Ba$_{2}$HgZnO$_{2}$Se$_{2}$ (space group No. 156); r²SCAN; ΔE$_{hull}$ 64 meV/atom; atomization energy per atom 3.86 eV atom⁻¹; crystallographic density D$_{x}$ 6.21 g/cc; formation enthalpy with spin-orbit coupling -1.775 eV atom⁻¹
RbAuTe$_{2}$ (space group No. 127); r²SCAN+rVV10; ΔE$_{hull}$ 0.0 meV/atom; atomization energy per atom 3.01 eV atom⁻¹; crystallographic density D$_{x}$ 6.43 g/cc; formation enthalpy with spin-orbit coupling -0.596 eV atom⁻¹